Simulation summary

* ordered Al0.25In0.75N [#215]: GGA-PBE cell volume V 116.2 Å³, number of atoms in the cell 8